First-principles data

At the r²SCAN level, orthorhombic Ti₄BN₂ (#63) shows a room-temperature resistivity of 39 uOhm cm.
According to optB88-vdW, trigonal WSeS (#164) has an exfoliation energy normalised by in-plane area of 24.8 meV/Å².
At the r²SCAN level, AcBiSnO6 (P-31c) shows an Ac 5f orbital occupancy per atom of 0.4, a centre of gravity of the occupied Ac 5f states with respect to the top of the valence band of -1.54 eV, a Sn 5s orbital occupancy per atom of 0.6, a centre of gravity of the occupied Sn 5s states with respect to the top of the valence band of -5.43 eV, a Sn 5p orbital occupancy per atom of 0.9 and a centre of gravity of the occupied Sn 5p states with respect to the top of the valence band of -3.08 eV.
According to r2SCAN+rVV10, rhombohedral Co₃Si₂ (#166) has a V/N of 12 Å³/atom.
At the r2SCAN with HSE06 band edges level, a hydrogen interstitial defect in monoclinic Na₄Pt₃TiO₈ (#12) (in the growth environment that most promotes this defect) (remark: further charges may be stable) shows a formation energy E_f of the defect with charge +1 for a Fermi level at the top of the valence band of -0.24 eV.
According to r2SCAN+rVV10, monoclinic K₂Tl₂Se₂S (#12) has an energy above the ground-state hull of 63 meV per atom, a cohesive energy per atom of 2.94 eV per atom, a crystallographic density D_x of 5.03 g/cm^3 and a DFT+SOC formation energy of -0.773 eV per atom.
At the r2SCAN+U shifted to the HSE06 gap level, FeP4O12 (P21) shows a theoretical onset–gap separation (E_onset − E_gap) of 0.02 eV, an absorption threshold for vertical transitions at α = 10 μm⁻¹ of 1.42 eV and a photovoltaic efficiency limit of a 0.5 μm film from direct optical transitions of 30.9 %.
According to r2SCAN+rVV10, monoclinic Tl₂AgSbSe₄ (#5) has a V/N of 29 Å³/atom.
At the PBEsol level, rhombohedral CaReF₆ (#148) ((11-20) biaxial strain, ε = +1%) (remark: without LO-TO splitting) shows a highest Γ-point phonon frequency of 656 cm-1.
At the r2SCAN+rVV10 level, Zr₃O(0001) deposited on Ba₅Nb₄O₁₅(0001) shows a shortest interatomic distance across the interface of 2.23 Å and an interface dipole (ID) of 2.23 eV.
At the PBEsol level, a neutral Ag-on-La antisite in SrLaAgSe3 (C2/m) (36-atom cell, from the pure elements) shows a defect formation energy of 6.1 eV.
At the r2SCAN+rVV10 level, tetragonal BiAlSeCl₄ (#82) shows a conduction-band density-of-states effective mass of 5.9 m_e, a CB effective density of states at 300 K of 3.6e+20 cm^-3, a spacing of the two lowest CBs of 0.02 eV, an effective mass (holes) of 17 m_e, a hole DOS mass m_dh of 14 m_e and a valence-band effective DOS at 300 K of 1.3e+21 cm^-3.